Simulation summary

formula, symmetry, case, functional, net magnetic moment μ [μB/atom]
TaNiCo2Cu2, Imm2, -, TM, 0.28
Na4CrTi3S8, R3m, -, DFT-r2SCAN, 0.00
LaAuTe2, Pbcm, -, r2SCAN+rVV10, 0.00
Cu2CdSiS4, I-42m, -, DFT-r2SCAN, 0.00
MgMnSi2O6, C2/c, -, r2SCAN+U, 0.00
La3InSn2, Pnma, -, DFT-r2SCAN, 0.00
NaAgMn2Br6, R3, -, r2SCAN+U+rVV10, 0.00
Ba2Cu3ScO6, P4/mmm, -, DFT-r2SCAN, 0.00
Zn2Si2As3P, C2, -, DFT-r2SCAN, 0.00
Ta5GaGe2, I4/mcm, -, DFT-r2SCAN, 0.00
CoZnB, Cmcm, -, DFT-r2SCAN, 0.00
Ba5SrAuScHf2Ti2O18, I-4m2, -, DFT-r2SCAN, 0.00
CuNi3S8, R-3, -, DFT-r2SCAN, 0.13
pyrochlore Ca2Ta2O7, -, -, DFT-HSE06, 0.00
PbNi7C32O32, P1, -, r2SCAN+rVV10, 0.00
Li2WF6, P4_2/mnm, -, r2SCAN+U, 0.22
ScZrCu, C2/m, -, DFT-r2SCAN, 0.17
Ni4Ta2O9, P-3c1, -, DFT-r2SCAN, 0.00
AgHg4F10, C2/m, -, DFT-r2SCAN, 0.00
BaSrCo4O8, P-3, -, PBEsol+SOC, 0.00
La4PtSn, P2_1/m, -, DFT-r2SCAN, 0.00
CuHgPdO4, Imma, -, DFT-r2SCAN, 0.00
NaCuUSe4, P21/m, -, DFT-r2SCAN, 0.00
PdRe2O8, P-4, -, vdW-DF3-opt2, 0.00
FeCSi, C2/m, on the lattice of FeBSi, DFT-r2SCAN, 0.52
CaFeTa2N4, Cmcm, -, DFT-r2SCAN, 0.00
BaPdPt2, P6_3/mmc, -, DFT-r2SCAN, 0.00
K2TeO4, Pbcn, -, DFT-r2SCAN, 0.00
NaCe(CO3)2, Pmc2_1, -, r2SCAN+U, 0.10
TlAm2F8, C2/m, -, DFT-r2SCAN, 0.00
NaMgSb, P4/nmm, -, DFT-r2SCAN, 0.00
FePdNi6, P-6m2, -, DFT-r2SCAN, 0.99